Computed values

ordered Mg0.75Zn0.25O in Pmmm, no. 47; r²SCAN; electron density-of-states effective mass 0.34 m0; conduction band effective density of states N_c at 300 K 4.9e+18 per cm³; energy of the next conduction band above the lowest one 4.42 eV; hole mass 1.7 m0; valence-band density-of-states effective mass 3.1 m0; 300 K effective density of valence-band states N_V 1.3e+20 per cm³